DFT results

r2SCAN run on monoclinic Sc2Hf2O7 [#9] finished: unit cell volume = 514.4 Å³, number of atoms in the cell = 44, volume per atom = 11.69 Å³
MACE-MPA-0 (machine-learned potential) run on orthorhombic YNiIn2 [#63] finished: unit cell volume (16 atoms) = 335.4 Å³
MACE-MPA-0 (machine-learned potential) run on orthorhombic Co2AlSb [#31] finished: conventional cell volume = 113.8 Å³, number of formula units Z = 2
vdW-DF3-opt2 run on monoclinic cupric oxide [#15] finished: unit cell volume (8 atoms) = 87.44 Å³
r²SCAN+rVV10 run on rhombohedral Rb6Au2OF [#166] finished: volume of the unit cell (hexagonal axes, Z = 6) = 1930 Å³
HSEsol run on monoclinic lead metaantimonate [#12] finished: unit cell volume (Z = 2) = 267.8 Å³
r2SCAN run on tetragonal CdZnSe2 [#115] finished: volume of the unit cell (4 atoms) = 102.6 Å³
PET-MAD-S 1.6 (machine-learned potential) run on orthorhombic AgCdInSb2 [#36] (remark: doubtful: it relaxed to a cell whose proportions differ from the given one's by over 8%) finished: conventional cell volume (20 atoms) = 537.2 Å³